| Compound | Space group | System | Functional | Remark | Result |
|---|---|---|---|---|---|
| triclinic C8H14CaN4O8S2 | P-1, no. 2 | - | r2SCAN+rVV10 | - | average volume per atom 10 Å3/atom |
| α-quartz GeO2 | P3_121, no. 152 | Ge self-interstitial (Ge_{i}) | r2SCAN with HSE06 band edges | further charges may be stable | (0/+2) charge transition level above the VBM 3.77 eV; (0/+2) charge transition level below the CBM 1.70 eV |
| EuPt4In | F-43m | - | DFT-r2SCAN | - | μ_Eu 6.67 Bohr magnetons; μ_Pt -0.04 Bohr magnetons |
| Nb3IrPd2 | P4/mmm | - | DFT-r2SCAN | - | formation energy -0.4 eV per atom |
| Sb(0001) deposited on Ta-terminated TaN(10−12) (tungsten carbide type) | - | - | r2SCAN+rVV10 | - | work of separation 2.23 J/m²; angle of contact 0 deg; interfacial spacing d 1.89 Å |
| orthorhombic Y2In3 | Fdd2, no. 43 | - | DFT-r2SCAN | - | compression modulus 64 GPa |
| monoclinic MgMn2(PO4)2 | C2, no. 5 | - | r2SCAN+U | - | E_above_hull 78 meV/atom; mass density 3.58 g/cc |
| tetragonal CsPbI2Br | I4/mcm, no. 140 | - | r2SCAN+rVV10 | - | ΔE(VB1–VB2) 1.08 eV |
| CaMnRhAs2 | I-4m2 | - | DFT-r2SCAN | - | density of states at the Fermi energy 0.41 per eV per atom |
| monoclinic Ga2V2O7 | C2/m, no. 12 | (110) slab, thickness t = 14.6 Å | SCAN+rVV10 | - | surface ionization potential 4.7 eV |
| CaCu2SiAs | I4mm | - | DFT (LDA) | - | D(E) averaged from about 0.2 eV below to about 0.2 eV above E_F 0.208 states/eV per atom |
| orthorhombic Eu2ThH8 | Immm, no. 71 | - | DFT-r2SCAN | - | formation energy -0.7 eV per atom |